Al6As5Sb (space group Pmm2, no. 25) by r2SCAN => cell volume V 286.7 Å³, number of formula units Z 1
HfSe (space group P63/mmc) by optB86b-vdW => cell volume V 76.32 Å³, number of atoms in the cell 4, volume per atom 19.08 Å³
rutile hafnium oxide by CHGNet 0.3.0 (machine-learned potential) => cell volume V 76.33 Å³, number of atoms in the cell 6, volume per atom 12.72 Å³
AgZr (space group P-3m1, no. 164) by PET-OMat-S (machine-learned potential) => cell volume V 82.95 Å³, number of formula units Z 2
FrGaS2 (space group C2/c) by r2SCAN => cell volume V (Z = 4) 520.7 Å³
CsIrS2 (space group P6_3/mmc, no. 194) by PBEsol => cell volume V (8 atoms) 171.7 Å³
La4Mn3FeSi4 (space group I-42m, no. 121) by PBEsol => cell volume V 469.9 Å³, number of atoms in the cell 24, volume per atom 19.58 Å³
indium monotelluride (space group Fm-3m, no. 225) by r²SCAN+rVV10 => cell volume V 237.2 Å³, number of atoms in the cell 8
LiAsSe2 (space group P4/mmm, no. 123) by PET-MAD-S 1.6 (machine-learned potential) => cell volume V (Z = 1) 78.58 Å³
Y2Si2O7 (space group Fd-3m) by HSE06 => cell volume V 882.6 Å³, number of atoms in the cell 88, volume per atom 10.03 Å³
Pt2PdGe (space group C2/m, no. 12) by HSE06 => cell volume V (16 atoms) 241.1 Å³
Ga2ScB3N6 (space group P-62m, no. 189) by rev-vdW-DF2 (remark: doubtful: it relaxed to a cell whose proportions differ from the given one's by over 8%) => cell volume V 159.8 Å³, number of formula units Z 1